Computed values

With AM05, we obtain for TiHg in P4/nmm a unit cell volume (Z = 2) of 73.95 Å³.